DFT results

| Crystal | Space group | Case | Functional | Remark | Result |
|---|---|---|---|---|---|
| Ca2BiRhO6 | P21/c | - | r²SCAN | - | elastic stiffness constant C44 71.2 GPa; elastic stiffness constant C55 47.6 GPa; elastic stiffness constant C66 78.1 GPa; elastic stiffness constant C15 -4.7 GPa; elastic stiffness constant C25 3.5 GPa; elastic stiffness constant C35 9.4 GPa |
| NdIG (Fe5Nd3O12) | - | - | r²SCAN+U | - | formation energy -2.53 eV per atom |
| NaGe2N3 | Cmc2_1, orthorhombic | at 300 K | r²SCAN | - | lattice thermal conductivity κL in the a direction 25 W/(m K); κL along b 32 W/(m K); κph ∥ c 33 W/(m K) |
| Mg5HgS3Se3 | P3m1, trigonal | - | DD-RSH-CAM | - | computed band gap Eg 3.02 eV |
| CaPtBi | Pnma | - | r²SCAN | - | C_abs/V of a small sphere in water (400–700 nm) 15 μm²/μm³; C_abs/V of a small sphere in water (700–1350 nm) 5.7 μm²/μm³ |
| CaAl2Si2-type Mg2BaAs2 | - | As_i | HSE06 | further charges may be stable | trap level Et − Ev (2+/3+) 0.33 eV; trap depth Ec − Et (2+/3+) 1.34 eV; trap level Et − Ev (1+/2+) 0.42 eV; trap depth Ec − Et (1+/2+) 1.25 eV; trap level Et − Ev (0/1+) 0.99 eV; trap depth Ec − Et (0/1+) 0.68 eV |
| PdSb2O6 | P4_2/mnm, tetragonal | 121Sb Mössbauer effect | r²SCAN | - | antimony isomer shift referenced to InSb 7.75 mm/s; Mössbauer quadrupole coupling of antimony 1.62 mm/s; EFG Vzz (Sb) -3.70 ×10²¹ V/m²; EFG asymmetry parameter η at the Sb site 0.04 |
| C16H16ClNO3S | P2_1, monoclinic | - | HSE06 | - | computed band gap Eg 4.24 eV |
| LaBaSiN3(010) surface | Cmce, orthorhombic | - | r²SCAN | - | surface ionization potential (IP) 1.73 eV |
| FeCoRb2S4 | Fddd, orthorhombic | - | r²SCAN+rVV10 | - | formation energy -0.94 eV per atom |
| Zn3Pd2Sr | P6/mmm, hexagonal | - | r²SCAN | - | EFG Vzz (Sr) 11.6 ×10²¹ V/m²; EFG asymmetry parameter η at the Sr site 0.00; absolute value of eQV_zz/h at the strontium nucleus 85.8 MHz; position of the highest-frequency peak in the strontium NQR spectrum 14.3 MHz; EFG Vzz (Pd) 1.19 ×10²¹ V/m²; EFG asymmetry parameter η at the Pd site 0.00 |
| Sc2Ba3O7 | I4/mmm, tetragonal | V_O^0 (site 3 of 3), 24-atom cell | HSE06 | - | DOS near EF (about ±0.4 eV) 0.541 states/eV per atom |
| CsDyS2 | P63/mmc | - | r²SCAN+rVV10 | - | mean vibrational wavenumber of the Cs sublattice 69 cm⁻¹; mean vibrational wavenumber of the Dy sublattice 107 cm⁻¹; mean vibrational wavenumber of the S sublattice 220 cm⁻¹ |
| D019 PtCo3(10-11) surface | - | - | r²SCAN | - | E_vac − EF 4.48 eV |
| Y3C12P2 | P-3m1, trigonal | spin-orbit: if heavy | r²SCAN | - | phonon-limited resistivity along the most conductive direction at 300 K 11.86 μΩ cm; resistivity anisotropy ρ_max/ρ_min 2.57; phonon-limited resistivity at 77 K from the Ziman formula (r2SCAN, including any spin-orbit correction) 1.79 μΩ cm; d ln ρe-ph/dT at T = 300 K (r2SCAN, SOC-corrected where applicable) 0.448 % per K; r2SCAN Drude scattering time τ of electrons at 300 K, including any SOC correction 20.2 fs; plasma frequency ωp (r²SCAN, with any spin-orbit correction) 4.03 eV |
| ZrTe | P-6m2 | - | r²SCAN | - | u_rms,∥c(Zr, 298 K) 0.061 Å; Zr RMS displacement ⊥ c at 298 K 0.072 Å; u_rms,∥c(Te, 298 K) 0.064 Å; Te RMS displacement ⊥ c at 298 K 0.069 Å |